Simulation summary

Within DFT-PBE, Eu9O6N2Cl2 in R-3m is found to have a net magnetic moment of 61.00 μB/formula unit. Within DFT-PBE, Mn4Ni3Pd5 in Pmmm is found to have a net magnetic moment of 9.56 μB/formula unit.